Simulation summary

Pt9FeSc2 (space group P4/mmm, tetragonal) | r2SCAN | average QTAIM atomic volume of Sc: 9.1 Å³ | average QTAIM atomic volume of Fe: 9.6 Å³ | average QTAIM atomic volume of Pt: 17.4 Å³
IrLaBN (space group P4/nmm, tetragonal) | r2SCAN | average QTAIM atomic volume of La: 19.1 Å³ | average QTAIM atomic volume of Ir: 17.6 Å³ | average QTAIM atomic volume of B: 5.0 Å³ | average QTAIM atomic volume of N: 15.2 Å³
LaP5 (space group P2_1/m, monoclinic) | r2SCAN | average QTAIM atomic volume of La: 22.0 Å³ | average QTAIM atomic volume of P: 22.2 Å³
Ni2YbF8 (space group C2, monoclinic) | r2SCAN+U | average QTAIM atomic volume of Yb: 12.1 Å³ | average QTAIM atomic volume of Ni: 8.1 Å³ | average QTAIM atomic volume of F: 12.5 Å³
Zr2N2Se (space group P-3m1, trigonal) | r2SCAN | average QTAIM atomic volume of Zr: 11.6 Å³ | average QTAIM atomic volume of N: 13.6 Å³ | average QTAIM atomic volume of Se: 26.4 Å³
Ba2GeSi3O10 (space group P21) | r2SCAN | average QTAIM atomic volume of Ba: 25.4 Å³ | average QTAIM atomic volume of Ge: 8.1 Å³ | average QTAIM atomic volume of Si: 2.8 Å³ | average QTAIM atomic volume of O: 17.8 Å³
Sn2CdBaF8 (space group P2/m, monoclinic) | r2SCAN+rVV10 | average QTAIM atomic volume of Ba: 23.5 Å³ | average QTAIM atomic volume of Cd: 14.6 Å³ | average QTAIM atomic volume of Sn: 21.3 Å³ | average QTAIM atomic volume of F: 14.4 Å³
Cd3Se2S (space group Cc, monoclinic) | r2SCAN+rVV10 | average QTAIM atomic volume of Cd: 21.6 Å³ | average QTAIM atomic volume of Se: 34.2 Å³ | average QTAIM atomic volume of S: 30.0 Å³
MoV5Ge2 (space group P-4m2, tetragonal) | r2SCAN | average QTAIM atomic volume of V: 11.3 Å³ | average QTAIM atomic volume of Mo: 16.9 Å³ | average QTAIM atomic volume of Ge: 17.5 Å³
CaPtSn3 (space group I4mm) | r2SCAN | average QTAIM atomic volume of Ca: 16.4 Å³ | average QTAIM atomic volume of Pt: 29.4 Å³ | average QTAIM atomic volume of Sn: 27.3 Å³
KSrCuI4 (space group P21/m) | r2SCAN+rVV10 | average QTAIM atomic volume of K: 23.2 Å³ | average QTAIM atomic volume of Sr: 20.9 Å³ | average QTAIM atomic volume of Cu: 16.1 Å³ | average QTAIM atomic volume of I: 49.6 Å³
C14 Laves phase ScTc2 (space group P63/mmc) | r2SCAN | average QTAIM atomic volume of Sc: 10.8 Å³ | average QTAIM atomic volume of Tc: 19.8 Å³
Al5Ir6Mg (space group Immm, orthorhombic) | r2SCAN | average QTAIM atomic volume of Mg: 4.5 Å³ | average QTAIM atomic volume of Ir: 22.8 Å³ | average QTAIM atomic volume of Al: 4.2 Å³
K4AtO6 (space group R-3c) | r2SCAN | average QTAIM atomic volume of K: 20.3 Å³ | average QTAIM atomic volume of At: 11.1 Å³ | average QTAIM atomic volume of O: 17.9 Å³
CoCa2B10 (space group Pbam, orthorhombic) | r2SCAN | average QTAIM atomic volume of Ca: 12.2 Å³ | average QTAIM atomic volume of Co: 11.3 Å³ | average QTAIM atomic volume of B: 9.4 Å³
AuCs3Se2 (space group R-3c, rhombohedral) | r2SCAN+rVV10 | average QTAIM atomic volume of Cs: 41.8 Å³ | average QTAIM atomic volume of Au: 37.2 Å³ | average QTAIM atomic volume of Se: 43.2 Å³